DFT-r2SCAN predicts that Ca(BF4)3 (P63/m) has a CV,m at 50 K of 88 J/(mol K), a CV,m at 100 K of 155 J/(mol K), a CV,m at 200 K of 235 J/(mol K), a CV,m at 298 K of 286 J/(mol K), a CV,m at 600 K of 357 J/(mol K) and a CV,m at 1000 K of 382 J/(mol K).
DFT-r2SCAN predicts that Ba3CaSb2O9 (C2/c) has a CV,m at 50 K of 80 J/(mol K), a CV,m at 100 K of 158 J/(mol K), a CV,m at 200 K of 255 J/(mol K), a CV,m at 298 K of 303 J/(mol K), a CV,m at 600 K of 352 J/(mol K) and a CV,m at 1000 K of 366 J/(mol K).
r2SCAN+U predicts that MnSb2O6 (P-31m) has a CV,m at 50 K of 22.5 J/(mol K), a CV,m at 100 K of 63.0 J/(mol K), a CV,m at 200 K of 126.0 J/(mol K), a CV,m at 298 K of 164.7 J/(mol K), a CV,m at 600 K of 206.1 J/(mol K) and a CV,m at 1000 K of 217.8 J/(mol K).
DFT-r2SCAN predicts that CsKNi(CN)4 (C2/c) has a CV,m at 50 K of 78 J/(mol K), a CV,m at 100 K of 126 J/(mol K), a CV,m at 200 K of 182 J/(mol K), a CV,m at 298 K of 208 J/(mol K), a CV,m at 600 K of 236 J/(mol K) and a CV,m at 1000 K of 253 J/(mol K).
r2SCAN+U gives Mn2CrO4 (C2/c) a CV,m at 50 K of 11.9 J/(mol K), a CV,m at 100 K of 44.1 J/(mol K), a CV,m at 200 K of 100.8 J/(mol K), a CV,m at 298 K of 131.6 J/(mol K), a CV,m at 600 K of 161.7 J/(mol K) and a CV,m at 1000 K of 169.4 J/(mol K).
r2SCAN+U predicts that Ni2FeTaO6 (R3) has a CV,m at 50 K of 21 J/(mol K), a CV,m at 100 K of 72 J/(mol K), a CV,m at 200 K of 151 J/(mol K), a CV,m at 298 K of 192 J/(mol K), a CV,m at 600 K of 232 J/(mol K) and a CV,m at 1000 K of 243 J/(mol K).
DFT-r2SCAN gives β-Gd2B4O9 a CV,m at 50 K of 26 J/(mol K), a CV,m at 100 K of 74 J/(mol K), a CV,m at 200 K of 153 J/(mol K), a CV,m at 298 K of 214 J/(mol K), a CV,m at 600 K of 309 J/(mol K) and a CV,m at 1000 K of 346 J/(mol K).
DFT-r2SCAN predicts that Ca2SnMoO6 (P21/c) has a CV,m at 50 K of 23 J/(mol K), a CV,m at 100 K of 79 J/(mol K), a CV,m at 200 K of 159 J/(mol K), a CV,m at 298 K of 197 J/(mol K), a CV,m at 600 K of 234 J/(mol K) and a CV,m at 1000 K of 244 J/(mol K).
DFT-r2SCAN gives Ba4Ir2O9 (P-3m1) a CV,m at 50 K of 88 J/(mol K), a CV,m at 100 K of 176 J/(mol K), a CV,m at 200 K of 268 J/(mol K), a CV,m at 298 K of 314 J/(mol K), a CV,m at 600 K of 356 J/(mol K) and a CV,m at 1000 K of 368 J/(mol K).
r2SCAN+rVV10 gives LaBiSe3 (P21/m) a CV,m at 50 K of 60.5 J/(mol K), a CV,m at 100 K of 100.0 J/(mol K), a CV,m at 200 K of 117.5 J/(mol K), a CV,m at 298 K of 121.5 J/(mol K), a CV,m at 600 K of 124.0 J/(mol K) and a CV,m at 1000 K of 124.5 J/(mol K).
DFT-r2SCAN predicts that IrP3O9 (P-1) has a CV,m at 50 K of 29 J/(mol K), a CV,m at 100 K of 74 J/(mol K), a CV,m at 200 K of 148 J/(mol K), a CV,m at 298 K of 198 J/(mol K), a CV,m at 600 K of 273 J/(mol K) and a CV,m at 1000 K of 303 J/(mol K).
DFT-r2SCAN predicts that NaClO4·H2O (C2/c) has a CV,m at 50 K of 42.3 J/(mol K), a CV,m at 100 K of 74.7 J/(mol K), a CV,m at 200 K of 113.4 J/(mol K), a CV,m at 298 K of 138.6 J/(mol K), a CV,m at 600 K of 178.2 J/(mol K) and a CV,m at 1000 K of 197.1 J/(mol K).
DFT-r2SCAN predicts that Cu3In3O8 (P21/c) has a CV,m at 50 K of 42 J/(mol K), a CV,m at 100 K of 113 J/(mol K), a CV,m at 200 K of 218 J/(mol K), a CV,m at 298 K of 274 J/(mol K), a CV,m at 600 K of 326 J/(mol K) and a CV,m at 1000 K of 340 J/(mol K).
DFT-r2SCAN gives Sm3Si6N11 (P4bm) a CV,m at 50 K of 38 J/(mol K), a CV,m at 100 K of 106 J/(mol K), a CV,m at 200 K of 224 J/(mol K), a CV,m at 298 K of 308 J/(mol K), a CV,m at 600 K of 428 J/(mol K) and a CV,m at 1000 K of 470 J/(mol K).
DFT-r2SCAN gives laffittite (AgHgAsS3) a CV,m at 50 K of 60.0 J/(mol K), a CV,m at 100 K of 96.0 J/(mol K), a CV,m at 200 K of 129.0 J/(mol K), a CV,m at 298 K of 139.2 J/(mol K), a CV,m at 600 K of 147.0 J/(mol K) and a CV,m at 1000 K of 148.8 J/(mol K).
DFT-r2SCAN gives Zr5NiSb3 (P63/mcm) a CV,m at 50 K of 68.4 J/(mol K), a CV,m at 100 K of 153.9 J/(mol K), a CV,m at 200 K of 202.5 J/(mol K), a CV,m at 298 K of 214.2 J/(mol K), a CV,m at 600 K of 222.3 J/(mol K) and a CV,m at 1000 K of 223.2 J/(mol K).
r2SCAN+rVV10 gives Ba2ZnSe3 (Pnma) a CV,m at 50 K of 70.2 J/(mol K), a CV,m at 100 K of 118.2 J/(mol K), a CV,m at 200 K of 140.4 J/(mol K), a CV,m at 298 K of 145.2 J/(mol K), a CV,m at 600 K of 148.8 J/(mol K) and a CV,m at 1000 K of 149.4 J/(mol K).
r2SCAN+rVV10 gives Tl(IO3)3 (R-3) a CV,m at 50 K of 70 J/(mol K), a CV,m at 100 K of 135 J/(mol K), a CV,m at 200 K of 211 J/(mol K), a CV,m at 298 K of 252 J/(mol K), a CV,m at 600 K of 300 J/(mol K) and a CV,m at 1000 K of 315 J/(mol K).
DFT-r2SCAN predicts that KAgF4 (I4/mcm) has a CV,m at 50 K of 41.4 J/(mol K), a CV,m at 100 K of 78.6 J/(mol K), a CV,m at 200 K of 114.0 J/(mol K), a CV,m at 298 K of 129.6 J/(mol K), a CV,m at 600 K of 143.4 J/(mol K) and a CV,m at 1000 K of 147.6 J/(mol K).
DFT-r2SCAN predicts that Ba6CeO8 (Fm-3m) has a CV,m at 50 K of 110 J/(mol K), a CV,m at 100 K of 218 J/(mol K), a CV,m at 200 K of 310 J/(mol K), a CV,m at 298 K of 342 J/(mol K), a CV,m at 600 K of 366 J/(mol K) and a CV,m at 1000 K of 370 J/(mol K).
r2SCAN+U+rVV10 predicts that SnMoO2 (P2/c) has a CV,m at 50 K of 20.8 J/(mol K), a CV,m at 100 K of 40.8 J/(mol K), a CV,m at 200 K of 68.8 J/(mol K), a CV,m at 298 K of 82.4 J/(mol K), a CV,m at 600 K of 94.8 J/(mol K) and a CV,m at 1000 K of 98.0 J/(mol K).
r2SCAN+rVV10 gives C2H6AlBr3Te (Pbcm) a CV,m at 50 K of 82 J/(mol K), a CV,m at 100 K of 124 J/(mol K), a CV,m at 200 K of 162 J/(mol K), a CV,m at 298 K of 186 J/(mol K), a CV,m at 600 K of 233 J/(mol K) and a CV,m at 1000 K of 266 J/(mol K).
r2SCAN+rVV10 gives RhGeTe3 (R-3) a CV,m at 50 K of 46.0 J/(mol K), a CV,m at 100 K of 87.5 J/(mol K), a CV,m at 200 K of 112.5 J/(mol K), a CV,m at 298 K of 119.0 J/(mol K), a CV,m at 600 K of 123.5 J/(mol K) and a CV,m at 1000 K of 124.0 J/(mol K).
r2SCAN+U predicts that gillespite-type BaCrSi4O10 has a CV,m at 50 K of 54 J/(mol K), a CV,m at 100 K of 112 J/(mol K), a CV,m at 200 K of 203 J/(mol K), a CV,m at 298 K of 261 J/(mol K), a CV,m at 600 K of 344 J/(mol K) and a CV,m at 1000 K of 376 J/(mol K).
DFT-r2SCAN gives NaClO3 (P213) a CV,m at 50 K of 26.0 J/(mol K), a CV,m at 100 K of 53.5 J/(mol K), a CV,m at 200 K of 78.0 J/(mol K), a CV,m at 298 K of 92.0 J/(mol K), a CV,m at 600 K of 112.0 J/(mol K) and a CV,m at 1000 K of 119.5 J/(mol K). Experiment gives it a heat capacity of 24 cal/(mol K) (298 K).
DFT-r2SCAN gives BaCu2GeS4 (P3121) a CV,m at 50 K of 59.2 J/(mol K), a CV,m at 100 K of 117.6 J/(mol K), a CV,m at 200 K of 167.2 J/(mol K), a CV,m at 298 K of 183.2 J/(mol K), a CV,m at 600 K of 195.2 J/(mol K) and a CV,m at 1000 K of 197.6 J/(mol K).
DFT-r2SCAN predicts that Ni3Sn4 (C2/m) has a CV,m at 50 K of 59.5 J/(mol K), a CV,m at 100 K of 123.2 J/(mol K), a CV,m at 200 K of 158.9 J/(mol K), a CV,m at 298 K of 167.3 J/(mol K), a CV,m at 600 K of 172.9 J/(mol K) and a CV,m at 1000 K of 173.6 J/(mol K). In the lab, Ni3Sn4 (C2/m) shows a heat capacity of 177 J/(mol K) (298 K).
DFT-r2SCAN gives Heusler Co2TiAl (Fm-3m) a CV,m at 50 K of 8.0 J/(mol K), a CV,m at 100 K of 39.2 J/(mol K), a CV,m at 200 K of 75.6 J/(mol K), a CV,m at 298 K of 87.6 J/(mol K), a CV,m at 600 K of 96.4 J/(mol K) and a CV,m at 1000 K of 98.4 J/(mol K).
DFT-r2SCAN gives RhSnS (P21/c) a CV,m at 50 K of 15.3 J/(mol K), a CV,m at 100 K of 40.2 J/(mol K), a CV,m at 200 K of 61.5 J/(mol K), a CV,m at 298 K of 68.4 J/(mol K), a CV,m at 600 K of 73.2 J/(mol K) and a CV,m at 1000 K of 74.1 J/(mol K).
r2SCAN+rVV10 predicts that AlSe (P63mc) has a CV,m at 50 K of 13.4 J/(mol K), a CV,m at 100 K of 25.8 J/(mol K), a CV,m at 200 K of 39.6 J/(mol K), a CV,m at 298 K of 44.6 J/(mol K), a CV,m at 600 K of 48.4 J/(mol K) and a CV,m at 1000 K of 49.4 J/(mol K).
r2SCAN+rVV10 gives köttigite (Zn3(AsO4)2·8H2O) a CV,m at 50 K of 67 J/(mol K), a CV,m at 100 K of 200 J/(mol K), a CV,m at 200 K of 377 J/(mol K), a CV,m at 298 K of 488 J/(mol K), a CV,m at 600 K of 662 J/(mol K) and a CV,m at 1000 K of 758 J/(mol K).
DFT-r2SCAN gives BeS (P42/mnm) a CV,m at 50 K of 2.8 J/(mol K), a CV,m at 100 K of 11.6 J/(mol K), a CV,m at 200 K of 27.4 J/(mol K), a CV,m at 298 K of 36.6 J/(mol K), a CV,m at 600 K of 45.8 J/(mol K) and a CV,m at 1000 K of 48.4 J/(mol K). Experiment gives BeS (F-43m) a heat capacity of 34 J/(mol K) (298 K).